First-principles data

formula & symmetry & functional & result \\
\hline
NbPd & P2/m & DFT-PBEsol & cell volume (Z = 3) 94.37 Å³ \\
Al5Cu2Ni3 & C2/m & SevenNet-0 (machine-learned potential) & unit cell volume 265.6 Å³; number of atoms in the cell 20 \\
simple cubic Ge & Pm-3m & DFT-PBEsol & cell volume V 18.92 Å³; number of atoms in the cell 1 \\
Ag3In & P63/mmc & DFT-PBEsol & cell volume 141.8 Å³; number of formula units Z 2 \\